First-principles data

DFT-HSE06 run on P-4m2 AlInAs2(100) [zincblende (110)] covered by P-4m2 AlGaAs2(112) [zincblende (110)], coincidence cell 4 (remark: not checked against measurements) finished: valence offset (film less substrate) = -0.19 eV, conduction offset (film less substrate) = 0.16 eV
r²SCAN+rVV10 with HSE06 band edges run on R-3 ZnSnF6(01-12) covered by R-3c Ga2O3(01-12) finished: valence offset (film less substrate) = 1.62 eV, conduction offset (film less substrate) = -0.0753 eV
r²SCAN+rVV10 with HSE06 band edges run on Pnma MoO3(100) covered by P63/mmc MoTe2(0001) finished: valence offset (film less substrate) = 2.81 eV, conduction offset (film less substrate) = 0.811 eV
r²SCAN+rVV10 with HSE06 band edges run on R3m BaTiO3(11-20) covered by Cmc21 BaZnF4(010) finished: valence offset (film less substrate) = -2.23 eV, conduction offset (film less substrate) = 1.27 eV
r²SCAN+rVV10 with HSE06 band edges run on I-42d CuInS2(103) covered by I-42m Cu2HgGeS4(103) finished: valence offset (film less substrate) = 0.0499 eV, conduction offset (film less substrate) = -0.0551 eV
r²SCAN+rVV10 with HSE06 band edges run on C2/m GaTe(20-1) covered by P42/nmc HgI2(001) finished: valence offset (film less substrate) = -1.14 eV, conduction offset (film less substrate) = -1.02 eV
r²SCAN+rVV10 with HSE06 band edges run on I-42d CuGaS2(110) covered by Fm-3m Li2Te(110) finished: valence offset (film less substrate) = -0.102 eV, conduction offset (film less substrate) = 0.634 eV
r²SCAN+rVV10 with HSE06 band edges run on Cmc21 BaZnF4(010) covered by Fm-3m MgO(100) finished: valence offset (film less substrate) = 3.18 eV, conduction offset (film less substrate) = 2.71 eV